Simulation summary

Ca6AlN5 (P63/mcm)
functional: r2SCAN shifted to the HSE06 gap
refractive index at 589 nm (across c): 2.51
refractive index at 589 nm (along c): 2.34